[HSEsol] CsNa5Te3 in P42/mnm, tetragonal: magnetic moment per formula unit = 0.00 μB